Q: What does r²SCAN give for BaCd4Na2 (space group I4/mmm)?
A: The unit cell volume (14 atoms) is 387.2 Å³ and the volume per atom is 27.66 Å³.